SOGGA gives the monoclinic SrTcO3(100) surface [C2/m] (6.1 Å film) (remark: doubtful: it includes the strain energy of another functional's geometry) a surface energy γ of 0.47 J m⁻². r2SCAN+rVV10 gives the orthorhombic ZrGe2(010) surface [Cmcm] a surface energy γ of 1.59 J m⁻². r2SCAN+rVV10 gives the (11-23) surface of MgHg7Te8 [R3m] a surface energy γ of 0.31 J m⁻². r2SCAN+rVV10 gives the cubic BaF2(331) surface [Fm-3m] a surface energy γ of 0.55 J m⁻². When BaF2 (Fm-3m) is measured, the surface energy is 0.28 J/m² (single crystal, solid-vapour). r2SCAN+rVV10 gives the monoclinic KHgSn(10-1) surface [C2/m] a surface energy γ of 0.34 J m⁻². r2SCAN meta-GGA gives the monoclinic Pb15Zr16TeO48(001) surface [Cm] a surface energy γ of 0.76 J m⁻². r2SCAN+U predicts that the orthorhombic BeGeN2(210) surface [Pna2_1] (remark: may be polar) has a surface energy γ of 2.33 J m⁻². r2SCAN meta-GGA gives the trigonal Pt2Ga2Al(10-10) surface [P3m1] a surface energy γ of 1.24 J m⁻². r2SCAN meta-GGA gives the hexagonal Fe7B3(21-30) surface [P6_3mc] a surface energy γ of 2.67 J m⁻². r2SCAN meta-GGA predicts that the orthorhombic MgPtSi(100) surface [Pnma] (Mg termination above Pt) has a surface energy γ of 1.10 J m⁻². r2SCAN meta-GGA predicts that the (110) surface of Y6Mg5Si4 [Immm] has a surface energy γ of 0.90 J m⁻². r2SCAN meta-GGA gives the hexagonal Mg3Pt5B(11-22) surface [P6_3/mcm] (remark: perhaps lowered by a distortion) a surface energy γ of 1.19 J m⁻².